Mg2Ta2O7 (magnesium tantalum oxide) (C2/m) was studied in r2SCAN, where its average distance from the Mg site to its 6 nearest neighbors equals 2.152 angstrom.